First-principles data

Na2MoO4 in Fd-3m by PBE -> unit-cell volume 782.7 Å³, number of formula units Z 8, volume per atom 13.98 Å³
monoclinic Li₅Al₃V₂O₁₀ in C2/m, No. 12 by r²SCAN+U -> unit-cell volume (40 atoms) 331.2 Å³
monoclinic Cu₃O₄ in P2₁/c, No. 14 by PBE -> unit-cell volume (Z = 2) 153.2 Å³
orthorhombic Ta₆CN₂ in Pbcn, No. 60 by r²SCAN+rVV10 -> unit-cell volume 479.9 Å³, number of formula units Z 4
tetragonal La₅Ru₂Ga in I4/mcm, No. 140 by r²SCAN -> unit-cell volume 886.1 Å³, number of atoms in the cell 32
zinc-blende ZnS by PBEsol -> unit-cell volume 153.9 Å³, number of formula units Z 4
monoclinic C₁₂H₁₄N₂O₂Se₄ in P2₁/c, No. 14 by rVV10 -> unit-cell volume 777.7 Å³, number of atoms in the cell 68
tetragonal Ca₂Zn₄GaSi₃ in P4̄m2, No. 115 by r²SCAN -> unit-cell volume (10 atoms) 180.1 Å³, volume per atom 18.01 Å³
trigonal HfSiC₂ in P3m1, No. 156 by PET-OMat-S+D3(BJ) (machine-learned potential) -> unit-cell volume (12 atoms) 155.7 Å³
monoclinic Co₂PtNiSi₄ in Pm, No. 6 by PET-OMat-S (machine-learned potential) -> unit-cell volume 102.2 Å³, number of atoms in the cell 8
AsHBr2 in P21/c by r²SCAN+D4 -> unit-cell volume 392.6 Å³, number of formula units Z 4, volume per atom 24.54 Å³
Al4Te2SeS in R3m by rVV10 -> unit-cell volume (hexagonal axes, 24 atoms) 667.3 Å³
cubic silver molybdate (Ag₂MoO₄) in Fd3̄m, No. 227 by PBE0 -> unit-cell volume (Z = 8) 825.4 Å³
beta-lithium antimonide by PBEsol -> unit-cell volume (Z = 4) 273.5 Å³
tetragonal Y₃Ir₂ in I4/mcm, No. 140 by r²SCAN -> unit-cell volume (Z = 28) 3174 Å³
tetragonal ScGa in I4₁/amd, No. 141 by PBE -> unit-cell volume (16 atoms) 322.7 Å³
tetragonal Mn₂FeRh₃Sb₂ in P4̄m2, No. 115 by r²SCAN -> unit-cell volume (8 atoms) 119.5 Å³, volume per atom 14.94 Å³
VSeTe in P-3m1 by r²SCAN+D3(BJ) -> unit-cell volume (Z = 4) 275.3 Å³
monoclinic K₂Al₂Se₃S in Pm, No. 6 by MACE-MPA-0 (machine-learned potential) -> unit-cell volume (8 atoms) 256.7 Å³
tetragonal Ga₅N₂P₂As in I4̄m2, No. 119 by MACE-MPA-0 (machine-learned potential) -> unit-cell volume (Z = 2) 347.9 Å³
monoclinic Bi₂CdZnO₄BrCl in Pm, No. 6 by r²SCAN+rVV10 -> unit-cell volume 185.0 Å³, number of atoms in the cell 10
rhombohedral Ag₂NiO₂ in R3̄m, No. 166 by r²SCAN+U -> unit-cell volume (hexagonal axes) 178.7 Å³, number of atoms in the cell 15
monoclinic HfV₂S₂Se₃Te in Cm, No. 8 by rVV10 -> unit-cell volume 403.7 Å³, number of atoms in the cell 18
tetragonal Cs₂Ca₂AsSb in P4mm, No. 99 by SevenNet-0+D3(BJ) (machine-learned potential) -> unit-cell volume 234.5 Å³, number of formula units Z 1
tetragonal BaLu₂PdO₅ in P4/mbm, No. 127 by HSE06 -> unit-cell volume 241.5 Å³, number of atoms in the cell 18
tetragonal Cs₂Sn₂Cl₃Br₃ in P4mm, No. 99 by PET-OMAD-S+D3(BJ) (machine-learned potential) -> unit-cell volume 344.2 Å³, number of formula units Z 1, volume per atom 34.42 Å³
tetragonal Ba₂MgS₂Cl₂ in I4/mmm, No. 139 by r²SCAN+D3(BJ) -> unit-cell volume 382.5 Å³, number of formula units Z 2, volume per atom 27.32 Å³
tetragonal BeGa₂S₄ in I4̄, No. 82 by r²SCAN+rVV10 -> unit-cell volume 264.7 Å³, number of formula units Z 2
cubic PtAg₃ in Pm3̄m, No. 221 by MACE-MPA-0 (machine-learned potential) -> unit-cell volume (Z = 1) 68.91 Å³
rhombohedral LaLu(CN₂)₃ in R3c, No. 161 by r²SCAN -> unit-cell volume (hexagonal axes) 1134 Å³, number of formula units Z 6, volume per atom 17.18 Å³
rhombohedral Ti₅Mo₂ in R3̄m, No. 166 by r²SCAN -> unit-cell volume (hexagonal axes) 345.9 Å³, number of atoms in the cell 21
NbPd9Au2 in I4/mmm by r²SCAN -> unit-cell volume (48 atoms) 745.5 Å³